First-principles data

Lu₃CdN [Pm3̄m] | DFT-r2SCAN | ratio of absorption cross-section to particle volume for a small sphere suspended in water at wavelengths of 400 to 700 nm 13 μm²/μm³ | ratio of absorption cross-section to particle volume for a small sphere suspended in water at wavelengths of 700 to 1350 nm 4.4 μm²/μm³
MgZnO₂ [Pmc2₁], absolute temperature 300 K | DFT-r2SCAN | 3rd-order/2nd-order force ratio in percent for thermal displacements with classical statistics 21 | % of heat-carrying phonon scattering from 4ph processes 6 | off-diagonal contribution to lattice thermal conductivity in percent 1